We ran r2SCAN meta-GGA on GaZnOsGe (space group P4_2nm, tetragonal) and found that its density is 9.43 g/cc, its cohesive energy is 4.19 eV/atom and its density of states at the Fermi energy is 0.031 per eV per atom.
We ran r2SCAN meta-GGA on Nb2WC3 (space group Amm2, orthorhombic) and found that its density is 10.04 g/cc, its ⟨dNN⟩ is 2.231 Å, its a is 2.857 Å, its lattice parameter b is 2.998 Å, its cell length c is 15.67 Å and its average Nb-site bond length (6 nearest neighbors) is 2.265 Å.
When Zr2N2Po (space group P63/mmc) is calculated with HSE06 hybrid DFT, the density is 8.11 g/cc and the decomposition energy (negative if stable) is 66 meV/atom.
We ran r2SCAN meta-GGA on a-W0.64Ta0.24Cu0.12 (remark: a learned potential made the glass) and found that its density is 17.1 g/cc.